First-principles data

Formula  Space group  Functional  E$_{form}$ [eV per atom]
BaNiIn3  I4mm  r2SCAN meta-GGA  -0.39
Au2GaAsSe4  I-4  r2SCAN meta-GGA  -0.09